## PdIrGeSi (Pmn21, orthorhombic)
optB86b-vdW results
formation energy per atom: -0.52 eV per atom

## W2Sc(100) surface (Fd-3m, cubic)
r2SCAN results
work function: 3.77 eV

## TiV2SiC4 (P3m1, trigonal), ε = +2.25% along [0001], all other strain components zero
WC results
electronic DOS in a window of about ±0.2 eV centered on the Fermi energy: 0.563 states/eV per atom
total energy per atom referenced to zero strain: 5.339 meV per atom
uniaxial stress (tension positive): 6.926 GPa

## B4TeO8 (C2/c), at 300 K
r2SCAN results
median mean free path (MFP) of heat-conducting phonons: 29 nm
median speed of heat-carrying phonons: 3.8 km s⁻¹
thermal-conductivity-weighted median phonon lifetime: 9.3 ps

## TaSnS4(10-15) surface (P3m1, trigonal)
r2SCAN results
surface energy per unit area: 0.29 J/m2

## Ba2SrNBi (P4/mmm)
AM05 results
lowest ω_opt(Γ) (< 0 if imaginary): -68.30 cm^-1

## SnPt4Ca2Sb3 (P-4m2, tetragonal)
r2SCAN results
orbital-resolved DOS at E_F for Ca 3d (eV⁻¹ per Ca atom): 0.34
orbital-resolved DOS at E_F for Pt 5d (eV⁻¹ per Pt atom): 0.36
orbital-resolved DOS at E_F for Sn 5s (eV⁻¹ per Sn atom): 0.16
orbital-resolved DOS at E_F for Sn 5p (eV⁻¹ per Sn atom): 0.35
orbital-resolved DOS at E_F for Sb 5s (eV⁻¹ per Sb atom): 0.070
orbital-resolved DOS at E_F for Sb 5p (eV⁻¹ per Sb atom): 0.47

## SrCaIrRh3 (R3m), +3% biaxial strain in the (11-20) plane
PBEsol+DMFT results
computed band gap: 0.00 eV

## magnesium manganese(III) oxide (Cm, monoclinic)
r²SCAN+U results
3d orbital population per Mn atom (occupied states): 4.9
occupied Mn 3d band centre relative to the VBM: -4.04 eV
2p orbital population per O atom (occupied states): 5.2
occupied O 2p band centre relative to the VBM: -4.08 eV

## SrCdAlF7 (C2/c)
r2SCAN results
computed band gap: 5.88 eV

## BaSiP2O8 (C2/m, monoclinic), Si-site vacancy (V_Si)
HSE06 results
remark: further charges may be stable
(−/2−) defect level above the top of the valence band: 1.57 eV
(−/2−) defect level below the bottom of the conduction band: 5.83 eV
(2−/3−) defect level above the top of the valence band: 2.88 eV
(2−/3−) defect level below the bottom of the conduction band: 4.51 eV
(3−/4−) defect level above the top of the valence band: 3.37 eV
(3−/4−) defect level below the bottom of the conduction band: 4.03 eV

## GaNi4Yb (Cmmm, orthorhombic)
r2SCAN results
4s orbital population per Ga atom (occupied states): 1.2
occupied Ga 4s band centre relative to E_F: -7.46 eV
4p orbital population per Ga atom (occupied states): 2.5
occupied Ga 4p band centre relative to E_F: -3.61 eV